crystal & symmetry & functional & frequency ω of the strongest infrared-active mode [cm-1] & integrated molar absorption coefficient of the strongest IR band [km/mol] & total IR intensity [km/mol] & wavenumber of the highest-lying longitudinal polar phonon [cm-1] \\
\hline
Ba2Zn(BO3)2 & R-3m & DFT-r2SCAN & 1209 & 5304 & 8332 & 1323 \\
MgBaSbF & P4/nmm, no. 129 & r2SCAN+rVV10 and r2SCAN & 201 & 569 & 1217 & 309 \\